DFT results

We ran r2SCAN+rVV10 on Pnma IrGe(011) on P21/c MoO2(10-1) and found that its work of separation is 0.989 J/m², its shortest distance across is 1.82 Å and its contact potential is -0.00662 eV.
We ran r2SCAN+rVV10 on P6/mmm YCu5(10-10) on R-3c CaCO3(10-14) (remark: this method failed a lab check: work of separation) and found that its work of separation is 1.29 J/m².
We ran r2SCAN+rVV10 on Na2Se(110) (Fm-3m) on top of ZnSe(110) (F-43m) and found that its work of separation is 0.495 J/m², its shortest distance across is 2.43 Å and its interface dipole is -1.35 eV.
We ran r2SCAN+rVV10 on CoPt(101) (P4/mmm) on top of BAs(110) (F-43m) (remark: this method failed a lab check: work of separation) and found that its work of separation is 2.62 J/m².
When the Ta(110)–Ti2N(110) interface is calculated with r2SCAN+rVV10, the work of separation is 3.87 J/m², the work of adhesion (at most twice the metal's surface energy) is 3.87 J/m², the contact angle is 69.3 degrees and the spacing is 1.69 Å.
We ran r2SCAN+rVV10 on Pm-3m KMgH3(110) on Fd-3m Si(110) and found that its work of separation is 1.76 J/m², its shortest distance across is 1.52 Å and its interface dipole is -2.09 eV.
When Pnma GdScO3(100) on Fd-3m Ge(110), fit 2 is calculated with r2SCAN+rVV10, the work of separation is 1.38 J/m², the shortest distance across is 1.91 Å and the interface dipole is -1.38 eV.
We ran r2SCAN+rVV10 on Na(100) (Im-3m) on top of Mo(100) (Im-3m) and found that its work of separation is 1.25 J/m², its shortest distance across is 3.13 Å and its contact potential is -1.36 eV.
When the Ga(010)–ZrSi(210) interface is calculated with r2SCAN+rVV10, the work of separation is 1.94 J/m², the work of adhesion (at most twice the metal's surface energy) is 1.94 J/m² and the spacing is 1.88 Å.
When AlGaAs2(001) (P-4m2) [zincblende (100)] on top of BaO(100) (Fm-3m) is calculated with r2SCAN+rVV10, the work of separation is 1.18 J/m², the shortest distance across is 1.91 Å and the interface dipole is 3.12 eV.
We ran r2SCAN+rVV10 on Nb2GaC(0001) (P63/mmc) on top of Ru(0001) (P63/mmc) and found that its work of separation is 5.82 J/m², its shortest distance across is 2.54 Å and its contact potential is -0.345 eV.
We ran r2SCAN+rVV10 on CdSe(100) (F-43m) on top of SrTiO3(100) (Pm-3m) and found that its work of separation is 0.667 J/m², its shortest distance across is 2.18 Å and its interface dipole is 2.03 eV.